Simulation summary

With DFT (PBEsol), we obtain for ordered Zn<sub>0.25</sub>Cd<sub>0.75</sub>Te (space group I-42m, no. 121) (remark: doubtful) an in-plane (⊥ c) lattice thermal conductivity at room temperature of 5.076 W/mK.
Calculations on amorphous C<sub>5</sub>H<sub>34</sub>Si<sub>61</sub> (ρ = 2.059 g/cm³) with r2SCAN+rVV10 (remark: a learned potential made the glass; the alloy has partly unmixed) yield an isotropic pressure of 3.0 GPa.
Calculations on B-Ta2O5 (space group C2/c) with r2SCAN shifted to the HSE06 gap yield a direct absorption edge (α = 1 μm⁻¹) of 5.00 eV, a calculated offset of the absorption onset above the band gap of 0.27 eV, a direct absorption edge (α = 10 μm⁻¹) of 5.20 eV, an absorption coefficient at 589 nm from direct transitions of 0.00 per μm and a η<sub>max</sub> of an ideal 0.5 μm thick solar cell (direct transitions only) of 0.0 %.
With r2SCAN meta-GGA, we obtain for KScMnCl<sub>6</sub> (space group P312, no. 149) a cell volume per atom of 28.3 Å^3/atom.
Calculations on Ba<sub>2</sub>RhPdIn<sub>4</sub> (space group Amm2, no. 38) with r2SCAN meta-GGA (remark: metallic, and in good metals electrons carry most of the heat) yield a bulk modulus divided by modulus of rigidity of 1.95, a speed of sound (longitudinal) of 3.20 km/s, a transverse sound velocity of 1.77 km/s, an average acoustic velocity of 1.97 km/s, a T<sub>Debye</sub> of 196 K and a minimum lattice thermal conductivity of 0.42 W/mK.
Calculations on CaHgTi<sub>2</sub>O<sub>6</sub> (space group R3, no. 146) with r2SCAN meta-GGA yield a ΔE<sub>f</sub> of -2.76 eV atom⁻¹.
Experiment gives SnS2 (berndtite, P-3m1) a band gap of 2.1 eV. With HSE06 hybrid DFT, we obtain for SnS2 (space group I-42d) a calculated band-gap energy of 3.14 eV.
With r2SCAN+rVV10, we obtain for Cs<sub>2</sub>KScBr<sub>6</sub> (space group Fm-3m, no. 225) a distance to the convex hull of 14 meV atom⁻¹, a cohesive energy (E<sub>coh</sub>) of 3.60 eV atom⁻¹ and a ρ of 3.75 g/cm^3.
Calculations on Pd<sub>6</sub>Sn<sub>2</sub>As (space group P-62m, no. 189) with r2SCAN meta-GGA yield an imaginary part of the interband dielectric function at 0.5 eV of 37, an imaginary part of the interband dielectric function at 0.75 eV of 30, an imaginary part of the interband dielectric function at 1 eV of 27, an imaginary part of the interband dielectric function at 1.25 eV of 34, an imaginary part of the interband dielectric function at 1.5 eV of 33 and an imaginary part of the interband dielectric function at 2 eV of 23.
Calculations on C<sub>10</sub>H<sub>23</sub>NOZn (space group P-1, no. 2) with r2SCAN+rVV10 yield a stiffness matrix element C<sub>24</sub> of 0.9 GPa, a stiffness matrix element C<sub>25</sub> of 0.6 GPa, a stiffness matrix element C<sub>26</sub> of 0.1 GPa, a stiffness matrix element C<sub>34</sub> of 0.4 GPa, a stiffness matrix element C<sub>35</sub> of 1.7 GPa and a stiffness matrix element C<sub>36</sub> of 0.6 GPa.
With r2SCAN0, we obtain for ordered Sc<sub>0.25</sub>Al<sub>0.75</sub>N (space group P-43m, no. 215) a calculated band-gap energy of 5.53 eV.
Calculations on ZrSnGe<sub>2</sub> (space group C2/m, no. 12) with r2SCAN meta-GGA yield a cell volume per atom of 20.9 Å^3/atom.
Calculations on ordered TiSi<sub>0.5</sub>Ge<sub>0.5</sub> (space group Pmmm, no. 47) with TPSS yield a density of electronic states g(E) within roughly 0.2 eV on either side of the Fermi level of 0.590 states/eV per atom and an average band velocity magnitude at E<sub>F</sub> of 3.635 10⁵ m/s.
With r2SCAN+rVV10, we obtain for CsLiCeS3 (space group P21/m) a calculated band-gap energy of 1.29 eV.
With r2SCAN meta-GGA, we obtain for low-temperature Co<sub>3</sub>Sn<sub>2</sub> a ρ of 9.00 g/cm^3.
Calculations on CuTaF<sub>6</sub> (space group R-3, no. 148) with r2SCAN+rVV10 yield a calculated band-gap energy of 1.31 eV.